DFT results

tetragonal thallium monoselenide, T/K = 300 by r²SCAN+rVV10 -> phonon frequency below which 50% of the heat is carried for a grain size of 100 nm 34 1/cm, phonon frequency below which 90% of the heat is carried for a grain size of 100 nm 84 1/cm